Calculated properties

- AuNa2H5 (I4mm, #107): MGGAC electron effective mass 0.47 m_e
- Fe2SrI8 (C2/m, #12): r2SCAN+U+rVV10 electron effective mass 5.60 m_e
- WPaCsO6 (Imma, #74): r²SCAN electron effective mass 1.00 m_e
- C18H4F4N4S4 (P-1, #2): rVV10 (remark: doubtful) electron effective mass 2.20 m_e
- GaYN2 (P3m1, #156), at 3 gigapascals: GGA-PBEsol electron effective mass 0.15 m_e
- MnSr2O4 (P2_1/c, #14): r2SCAN+U electron effective mass 3.60 m_e
- C7H9FO3 (P2_12_12_1, #19): r2SCAN+rVV10 electron effective mass 12.00 m_e
- C11H10Br2N4 (C2/c): r2SCAN+rVV10 electron effective mass 7.10 m_e